Simulation summary

Crystal & Space group & Method & Result \\
\hline
Nb2Ir2GaSb & I-42d & r2SCAN & Tr(ε∞)/3 19.80 \\
GeSiO₄ & P3₁21 & r2SCAN & Tr(ε∞)/3 2.60; isotropic average of the static dielectric tensor 5.2; average polar optical phonon (POP) energy 82 meV; average phonon energy 62 meV \\